PET-MAD-S 1.6 (machine-learned potential) run on RbKNaP (space group P63mc) finished: volume of the conventional unit cell = 260.0 Å³, number of atoms in the cell = 8, volume per atom = 32.50 Å³
PET-OMAD-S (machine-learned potential) run on Ge2C (space group #156) finished: cell volume V (6 atoms) = 89.63 Å³, volume per atom = 14.94 Å³